DFT results

crystal, space group, functional, result
TaAs, "P-6m2, #187", r2SCAN, net magnetic moment per formula unit 0.00 μB
Pd5ZnSe, P4/mmm, r²SCAN+rVV10, total spin moment per formula unit 0.00 μB